Calculated properties

Calculations on HfV₂O₆ (hafnium vanadium oxide) (No. 60) with r2SCAN+U with independent particles and r2SCAN+U's gap, at long wavelengths yield a long-wave birefringence by independent particles of 0.325 and a long-wave refractive index by independent particles of 2.71.